DFT results

DFT-r2SCAN predicts that Ga<sub>2</sub>InZn (space group P4/mmm) (on the lattice of InGa2Sn) (remark: without LO-TO splitting) has a highest Γ-point phonon frequency of 119 cm-1.
DFT-r2SCAN predicts that Co<sub>2</sub>Ge<sub>2</sub>Zr (space group I4/mmm) has a Ge 4p orbital occupancy per atom of 3.1 and a band center ε_4p − E<sub>F</sub> of occupied Ge states of -4.06 eV.
r2SCAN+U predicts that K<sub>2</sub>MnO<sub>11</sub>U<sub>3</sub> (space group R-3c) has a convex hull distance ΔE<sub>hull</sub> of 0.0 meV per atom and a density of 6.82 g/cm³.
r2SCAN+U gives CsMo<sub>2</sub>O<sub>13</sub>P<sub>3</sub> (space group P2/c) a hydrostatic pressure coefficient of the energy gap of 64.5 meV/GPa, a theoretical ∂E<sub>g</sub>/∂(ln V) of -1.06 eV, a theoretical V(∂E<sub>g</sub>^dir/∂V) of -0.92 eV, a fractional change in magnetic moment per fractional change in volume of 0.01 and an inverse volume compressibility of 16.4 GPa.
DFT-r2SCAN predicts that AlZn<sub>3</sub> (space group C2/m) has a frequency of the lowest Γ-point optical mode (negative values denote imaginary frequencies) of 83.49 cm-1.
DFT-r2SCAN gives Rh<sub>5</sub>Sc<sub>4</sub>Zr (space group P4/mmm) a bulk modulus K of 147 GPa.
DFT-r2SCAN predicts that RhPt12Sb3 (space group P4/mmm) has a ρλ along the worst axis of 58.8 ×10⁻¹⁶ Ω m² and a charge-current spin polarization P<sub>j</sub> of 0.0 %.
DFT-r2SCAN predicts that MgN<sub>4</sub>ScTa<sub>2</sub> (space group P2/m) has a V<sub>zz</sub> at the Mg nucleus of -0.10 ×10²¹ V/m², an electric field gradient asymmetry η at the magnesium nucleus of 0.61, a Mg quadrupolar coupling magnitude of 0.484 MHz, a position of the highest-frequency peak in the magnesium NQR spectrum of 0.137 MHz, a V<sub>zz</sub> at the Sc nucleus of 0.20 ×10²¹ V/m² and an electric field gradient asymmetry η at the scandium nucleus of 0.86.
DFT-r2SCAN gives BLa<sub>2</sub>Pd<sub>6</sub>Sb (space group R-3m) a mean imaginary dielectric constant ε₂ due to interband transitions at wavelengths of 800 to 2500 nm of 30.
DFT-r2SCAN gives Ca<sub>2</sub>GeRh<sub>5</sub>Si<sub>2</sub> (space group P4/mbm) an intraband plasma frequency of 2.87 eV, a Fermi velocity v<sub>F</sub> (rms) of 4.61 ×10⁵ m/s, an electrical resistivity times electron MFP of 28.8 ×10⁻¹⁶ Ω m², a lowest plasma frequency ω<sub>p</sub> of 1.95 eV, a maximum plasma frequency of 4.14 eV and a resistivity × MFP along the best axis of 14.7 ×10⁻¹⁶ Ω m².
DFT-PBEsol predicts that a neutral N vacancy in SnGe2N4 (space group I-42d) (28-atom cell) (remark: doubtful: the moment doesn't fit the electron count, so bands are partly filled on this k-mesh) has a theoretical maximum gap around the Fermi energy of 0.558 eV and a theoretical E<sub>gap</sub> (HOMO-LUMO) of 0.000 eV.
DFT-r2SCAN predicts that Y3IrGa3 (space group C2/m) has an elastic stiffness constant C<sub>46</sub> of 1.9 GPa.